PBEsol+DMFT predicts that N4Sc2Ti3 (No. 164) (using the Sc2Hf3N4 cell parameters) has an electronic heat capacity coefficient of 15.021 mJ/(mol K²). r2SCAN gives AgGaZn6 (No. 38) an energy above the convex hull of 64 meV atom⁻¹, an atomisation energy per atom of 1.78 eV/atom, a total DOS at the Fermi energy of 0.27 per eV per atom, a γ_bare of 5.12 mJ/(mol K²) and a density ρ of 7.90 g/cm³. r2SCAN gives NiSi3P4 (I-42m) a vibrational entropy at 50 K of 6.4 J/(mol K), a vibrational entropy at 100 K of 32.8 J/(mol K), a vibrational entropy at 200 K of 99.2 J/(mol K), a vibrational entropy at 298 K of 156.8 J/(mol K), a vibrational entropy at 600 K of 280.8 J/(mol K) and a vibrational entropy at 1000 K of 379.2 J/(mol K). r2SCAN predicts that Ca2NiZn2 (No. 12) has an energy above the convex hull of 11 meV atom⁻¹, an atomisation energy per atom of 2.59 eV/atom, a total DOS at the Fermi energy of 0.62 per eV per atom, a γ_bare of 7.35 mJ/(mol K²) and a density ρ of 4.13 g/cm³. PBEsol+DMFT gives AsC2GeMn4 (No. 187) an electronic heat capacity coefficient of 82.88 mJ/(mol K²). r2SCAN predicts that Sc5RuIr4 (P4/mmm) has an energy above the convex hull of 14 meV atom⁻¹, an atomisation energy per atom of 6.53 eV/atom, a total DOS at the Fermi energy of 0.20 per eV per atom, a γ_bare of 4.7 mJ/(mol K²), a density ρ of 11.04 g/cm³ and a ΔHf (incl. SOC) of -1.017 eV/atom. PET-OMAD-S (machine-learned potential) gives CuGaSTe (No. 24) a lowest optical phonon frequency at Γ (imaginary shown as negative) of 52.06 1/cm, a direction-averaged CLTE at 300 K of 7.929 10⁻⁶/K, a macroscopic Grüneisen parameter at 300 K of 0.885, a molar heat capacity at constant pressure and 300 K of 94.12 J/(mol K) and a 298.15 K entropy of 144.12 J/(mol K). PBEsol+DMFT gives MoP4Re2Ta (No. 156) an electronic heat capacity coefficient of 10.656 mJ/(mol K²). a learned potential, harmonic, on a structure that the potential relaxed and DFT didn't predicts that fluorite CdF2 has an upper edge divided by lower edge of the lowest-frequency gap in the phonon spectrum computed with a machine-learning force field (1 without a gap) of 1, a zero-point vibrational energy (ZPVE) from a machine-learning interatomic potential of 42.9 meV atom⁻¹ and a vibrational entropy at 298 K from a machine-learning potential of 81.0 J/(mol K). Experiment gives it a standard entropy of 77 J/(mol K) (298 K). PBEsol+DMFT gives AlCoNbNi (No. 216) (P = 4.5 GPa) an electronic heat capacity coefficient of 17.480 mJ/(mol K²). PBEsol+DMFT gives AgAu2In6Ni3 (No. 148) an electronic heat capacity coefficient of 15.22 mJ/(mol K²). r2SCAN gives Cu3Ag (C2/m) an energy above the convex hull of 86 meV atom⁻¹, an atomisation energy per atom of 3.55 eV/atom, a total DOS at the Fermi energy of 0.28 per eV per atom, a γ_bare of 2.64 mJ/(mol K²) and a density ρ of 9.55 g/cm³. r2SCAN+DMFT at 600 K with a fixed double counting gives Co16Ge7Zr6 (No. 225) a smaller of the magnetic-ion shares of the valence and conduction band edge states in DMFT, taken as 0 when no gap exists or a wide band sets it of 0.00 % and an electronic heat capacity coefficient by DMFT of 88.7 mJ/(mol K²). r2SCAN predicts that SZr2 (No. 58) has a vibrational entropy at 50 K of 4.8 J/(mol K), a vibrational entropy at 100 K of 22.8 J/(mol K), a vibrational entropy at 200 K of 59.1 J/(mol K), a vibrational entropy at 298 K of 85.2 J/(mol K), a vibrational entropy at 600 K of 135.3 J/(mol K) and a vibrational entropy at 1000 K of 172.8 J/(mol K). r2SCAN gives Ni2Sb2Y (No. 129) an energy above the convex hull of 93 meV atom⁻¹, an atomisation energy per atom of 4.31 eV/atom, a total DOS at the Fermi energy of 0.39 per eV per atom, a γ_bare of 4.65 mJ/(mol K²), a density ρ of 7.79 g/cm³ and a ΔHf (incl. SOC) of -0.600 eV/atom. PBEsol+DMFT gives NbO (No. 129) an electronic heat capacity coefficient of 3.994 mJ/(mol K²). In experiments on NbO (ordered defect NaCl, Pm-3m), the Sommerfeld coefficient is 2.48 mJ/(mol K²).